Computed values

According to r²SCAN, a random alloy of (Sc₀.₂₅Lu₀.₇₅)₂O₃ (Ia-3) has an average volume per atom of 13.4 Å³/atom.

At the r²SCAN level, tetragonal LaIrAuSn₂ (P4/nmm) shows an unscreened free-carrier plasma energy ħω_p of 4.56 eV, a minimum unscreened plasma energy over polarizations of 3.25 eV, a lowest plasmon energy of 13.51 eV, a Q_LSP (−ε′/ε″) at 633 nm of 0.12, a fraction of incident sunlight absorbed by an opaque specimen of 43 % and a T_lum (film thickness 10 nm) of 34 %.

According to r²SCAN, ScMnGa5 (P4/mmm) has a max. atomic-sphere spin moment ms of 2.88 Bohr magnetons.

At the HSE06+D3(BJ) level, triclinic C₇H₇BrN₂O (P-1) shows a computed E_gap of 3.52 eV.